{"compound": "Cu2GeSeS2", "space_group": "Cmc21", "system": "temperature: 1200", "method": "PET-MAD", "maximum minus minimum axial CTE (300–1200 K, uMLIP MD) [ppm/°C]": 2.7}